First-principles data

Compound, Symmetry, Theory, Result
intermetallic Ru3RhAl4, "P4/mmm, tetragonal", r2SCAN, states at the Fermi level per eV per atom of its element (Ru 4d) 1.34; states at the Fermi level per eV per atom of its element (Rh 4d) 0.34; states at the Fermi level per eV per atom of its element (Al 3p) 0.14
intermetallic Ag5Al2, "Immm, orthorhombic", r2SCAN, states at the Fermi level per eV per atom of its element (Ag 4d) 0.051; states at the Fermi level per eV per atom of its element (Al 3p) 0.38
intermetallic HfIn3, "I4/mmm, tetragonal", r2SCAN, states at the Fermi level per eV per atom of its element (Hf 5d) 0.71; states at the Fermi level per eV per atom of its element (In 5s) 0.018; states at the Fermi level per eV per atom of its element (In 5p) 0.13
ScGaSi (scandium gallium silicide), "C2/m, monoclinic", r2SCAN, states at the Fermi level per eV per atom of its element (Sc 3d) 0.45; states at the Fermi level per eV per atom of its element (Ga 4s) 0.032; states at the Fermi level per eV per atom of its element (Ga 4p) 0.18; states at the Fermi level per eV per atom of its element (Si 3p) 0.092
Sc2HfCo5B2 (scandium hafnium cobalt boride), "P4/mbm, tetragonal", r2SCAN, states at the Fermi level per eV per atom of its element (Sc 3d) 0.16; states at the Fermi level per eV per atom of its element (Hf 5d) 0.13; states at the Fermi level per eV per atom of its element (Co 3d) 0.21; states at the Fermi level per eV per atom of its element (B 2p) 0.093
intermetallic NiGa3, "Pnma, orthorhombic", r2SCAN, states at the Fermi level per eV per atom of its element (Ni 3d) 0.33; states at the Fermi level per eV per atom of its element (Ga 4s) 0.065; states at the Fermi level per eV per atom of its element (Ga 4p) 0.18
La2CuSi3, Fmmm, r2SCAN, states at the Fermi level per eV per atom of its element (La 5d) 0.62; states at the Fermi level per eV per atom of its element (La 4f) 0.048; states at the Fermi level per eV per atom of its element (Cu 3d) 0.065; states at the Fermi level per eV per atom of its element (Si 3p) 0.091
LaMgGa2Al2, P-3m1, r2SCAN, states at the Fermi level per eV per atom of its element (La 5d) 0.50; states at the Fermi level per eV per atom of its element (La 4f) 0.053; states at the Fermi level per eV per atom of its element (Ga 4s) 0.061; states at the Fermi level per eV per atom of its element (Ga 4p) 0.22; states at the Fermi level per eV per atom of its element (Al 3p) 0.20